We ran r2SCAN on rhombohedral HfMo$_2$Si$_2$C$_5$ (No. 160) and found that its calculated band-gap energy is 0.00 eV.

We ran HSE06 on rock-salt lead telluride and found that its calculated band-gap energy is 1.15 eV. Measurements on it find a band gap of 0.29 eV (bulk).

When pyrochlore Mn$_2$Sc$_2$O$_7$ is calculated with HSE06, the calculated band-gap energy is 3.01 eV.

When Na3Ga(PO4)2 (P-1) is calculated with HSE06, the calculated band-gap energy is 6.21 eV.